orthorhombic Cu2HfGe (space group Cmcm, orthorhombic) was studied in r²SCAN, where its average QTAIM charge of Cu equals -0.44 e, its average QTAIM charge of Hf equals 1.65 e and its average QTAIM charge of Ge equals -0.78 e.

Within r²SCAN, monoclinic Ta6C5 (space group C2/m, monoclinic) is found to have an average QTAIM charge of Ta of 1.69 e and an average QTAIM charge of C of -2.02 e.